Computed values

orthorhombic Pd-Pt-Au-In compound PdPtAuIn (Pmmm) was studied in r2SCAN, where its cell volume equals 66.72 Å³, its number of formula units Z equals 1 and its volume per atom equals 16.68 Å³.
tetragonal ordered Hf0.5Ti0.5O2 (I4_1md) was studied in PBE, where its unit cell volume (24 atoms) equals 280.7 Å³ and its volume per atom equals 11.69 Å³.
orthorhombic Ti-Nb-Al compound TiNb2Al (Ama2) was studied in r2SCAN, where its conventional cell volume (16 atoms) equals 274.7 Å³ and its volume per atom equals 17.17 Å³.
Within LDA, hcp Ru is found to have a unit cell volume (2 atoms) of 26.06 Å³.
tetragonal lanthanum nickel arsenide (La5Ni2As) (I4/mcm) was studied in r2SCAN, where its volume of the conventional unit cell equals 848.6 Å³ and its number of atoms in the cell equals 32.
Within HSE06, La2AuZn (Pm) is found to have a unit-cell volume (4 atoms) of 110.4 Å³.
Within LDA, sinoite (Si2N2O) is found to have a volume of the unit cell (Z = 4) of 236.6 Å³.
tetragonal Ti-Ta-Co compound Ti4TaCo5 (P4/mmm) was studied in PBEsol, where its volume of the conventional unit cell (Z = 1) equals 128.4 Å³ and its volume per atom equals 12.84 Å³.